Calculated properties

SnInSc in P21/c, tin-119 Mössbauer spectra by r2SCAN → Sn isomer shift δ (vs. CaSnO3 or SnO2) 2.09 mm/s, Sn quadrupole splitting 1.57 mm/s, electric field gradient Vzz at Sn -16.6 ×10²¹ V/m², tin electric field gradient (EFG) asymmetry parameter 0.95
CuBiO3 in R3c by r2SCAN → cell volume per atom 11.7 Å3/atom
InZn2Pd2 in P4/mbm by r2SCAN (remark: metallic, and in good metals electrons carry most of the heat) → ratio of bulk modulus to shear modulus 3.57, compressional wave velocity 4.16 km/s, vt 1.88 km/s, average sound speed v_avg 2.12 km/s, Debye temperature θD 250 K, minimum lattice thermal conductivity 0.69 W/m-K
Fe4P3 in C2/m by r2SCAN → density of states at the Fermi energy 0.34 per eV per atom
Ba3SeS2 in P-3m1, at 600 K by r²SCAN+rVV10 → median free path of the heat carriers 18 nm, median heat-carrier speed 1.9 km/s, median lifetime of heat-carrying phonons 8.1 ps
Cd2SrAs2 in P-3m1 by PBEsol+D3 → softest optical mode frequency at q = 0 (negative if unstable) 59.76 cm^-1
Al3PtMg in Pnma by r2SCAN → CIE 1976 lightness 85, a* -1, b* coordinate in CIELAB colour space 0.00, chroma in the CIE L*a*b* colour space 1
Au6Ag2Mn in C2/m by r2SCAN → Mn-projected spin moment magnitude from a calculation with spin-orbit coupling 4.31 Bohr magnetons, net spin magnetisation including spin-orbit coupling 4.41 μB per formula unit